Calculated properties

According to r²SCAN, Th2N2Te (I4/mmm) has a formation energy of -2.08 eV/atom. According to r²SCAN+rVV10, Cs2HgF (C2/m) has a ħω_p of 2.32 eV, an rms band velocity at the Fermi level of 3.80 ×10⁵ m/s, a bulk resistivity × electron mean free path of 39.8 ×10⁻¹⁶ Ω m², a lowest Drude plasma frequency of 0.44 eV, a largest intraband plasma frequency of 3.31 eV and a product of bulk resistivity and mean free path (ρ0λ) along the optimal axis of 20.6 ×10⁻¹⁶ Ω m². At the r²SCAN level, K3Na4Mn12Ga4As12Te4 (P-3m1) shows a mass density of 4.34 g/cm³, an energy above the convex hull of competing phases of 89 meV per atom, a crystal binding energy relative to isolated atoms of 3.15 eV/atom and a total density of states (TDOS) at EF of 0.12 per eV per atom. According to r²SCAN, YSc3C2S2 (P3m1) has an electric field gradient Vzz at Y of -0.81 ×10²¹ V/m² and a η of the EFG at Y of 0.00. At the r²SCAN level, Ba5Nb2O9(O2) (C2/c) shows an average net Bader charge per Ba atom of 1.59 e, an average net Bader charge per Nb atom of 2.77 e and an average net Bader charge per O atom of -1.23 e. At the r²SCAN level, a-SiO2/largely crystalline HfO2 with a mixed InO_x–ScO_x layer (50% In, 50% Sc) (remark: a learned potential made the glass) shows a Vth shift of -0.080 V, an added stack thickness Δt of 2.234 angstrom and an energy per cation relative to the crystalline oxide of 0.315 eV. According to r²SCAN+rVV10, CsNa3Ga4Sb16 (P21/m) has a formation energy of -0.24 eV/atom. According to HSE06+SOC, positive charge carriers (holes) in Ag2Ga2Te3S (C2) has a 900 K Seebeck coefficient when doped to 1e+18 carriers per cubic centimeter of 633 μV/K, a 900 K Seebeck coefficient when doped to 1e+19 carriers per cubic centimeter of 437 μV/K, a 900 K Seebeck coefficient when doped to 1e+20 carriers per cubic centimeter of 256 μV/K and a 900 K Seebeck coefficient when doped to 1e+21 carriers per cubic centimeter of 114 μV/K.